{"compound": "Ta6FeAlGa", "space_group": "P-6", "method": "r²SCAN", "unit cell volume (Z = 1) [Å³]": 149.0}
{"compound": "magnesium orthovanadate", "space_group": "#166", "method": "r²SCAN", "unit cell volume (hexagonal axes, 39 atoms) [Å³]": 426.7}
{"compound": "titanium orthosilicate", "space_group": "#65", "method": "PET-OMAD-S (machine-learned potential)", "unit cell volume (Z = 2) [Å³]": 109.0}
{"compound": "Ge2AsP", "space_group": "#8", "method": "PBE+D3(BJ)", "unit cell volume [Å³]": 511.2, "number of formula units Z": 6}
{"compound": "RbZnP3O9", "space_group": "R3", "method": "r²SCAN", "unit cell volume (hexagonal axes, 42 atoms) [Å³]": 669.5}
{"compound": "Hg3Se2", "space_group": "#113", "method": "GGA-PBEsol", "unit cell volume [Å³]": 266.5, "number of formula units Z": 2}
{"compound": "InGa4N5", "space_group": "Cm", "method": "GGA-PBEsol", "unit cell volume [Å³]": 242.0, "number of atoms in the cell": 20}
{"compound": "CaLi2SiTe4", "space_group": "#121", "method": "GGA-PBEsol", "unit cell volume [Å³]": 446.0, "number of formula units Z": 2}
{"compound": "Sr3Pb2Ta4O15", "space_group": "P-3c1", "method": "HSE", "unit cell volume [Å³]": 642.7, "number of formula units Z": 2}
{"compound": "NaGeBr3", "space_group": "#161", "method": "r2SCAN+rVV10", "unit cell volume (hexagonal axes, 30 atoms) [Å³]": 887.4}
{"compound": "Sb2S2BrCl", "space_group": "#26", "method": "HSE06+D3", "unit cell volume [Å³]": 295.2, "number of formula units Z": 2}
{"compound": "PtNiGeSi", "space_group": "#26", "method": "MACE-MPA-0 (machine-learned potential)", "unit cell volume [Å³]": 115.9, "number of atoms in the cell": 8, "volume per atom [Å³]": 14.48}